Computed values

Mg2RhIr (Cm) by r2SCAN → lightness (L*) 81, a* (CIELAB colour) -2, color parameter b* -3, C*ab 3
Au2Zn8Sn (C2/m) by r2SCAN → lightness (L*) 95, a* (CIELAB colour) 0.00, color parameter b* 1, C*ab 1
Mg8Ag6Al (R-3) by r2SCAN → lightness (L*) 84, a* (CIELAB colour) 3, color parameter b* 3, C*ab 4
CaY2Au2 (P4/mbm) by r2SCAN → lightness (L*) 83, a* (CIELAB colour) -5, color parameter b* 9, C*ab 10
Hf2Mn (P-3m1) by r2SCAN → lightness (L*) 79, a* (CIELAB colour) 1, color parameter b* 5, C*ab 5
LaHfNi2Al4 (Amm2) by r2SCAN → lightness (L*) 79, a* (CIELAB colour) 1, color parameter b* 4, C*ab 4
Sr2AuGa7 (P4mm) by r2SCAN → lightness (L*) 81, a* (CIELAB colour) 2, color parameter b* 0.00, C*ab 2
NaGa4 (I4/mmm) by r2SCAN → lightness (L*) 82, a* (CIELAB colour) 0.00, color parameter b* -2, C*ab 2
BaCa2LaAu4 (R-3m) by r2SCAN → lightness (L*) 79, a* (CIELAB colour) 7, color parameter b* 40, C*ab 40
Pd3PtAu4 (I4/mmm) by r2SCAN → lightness (L*) 81, a* (CIELAB colour) 1, color parameter b* 6, C*ab 6
CaIrGe2Si (I4mm) by r2SCAN → lightness (L*) 79, a* (CIELAB colour) 5, color parameter b* 10, C*ab 11
La4RhIrSe2 (P2/m) by r2SCAN+rVV10 → lightness (L*) 67, a* (CIELAB colour) 3, color parameter b* -5, C*ab 6